First-principles data

PBEsol gives Lu2AsBr2 (space group No. 164) a rise of the phonon-limited resistivity with temperature at 300 K of 0.35 % per K.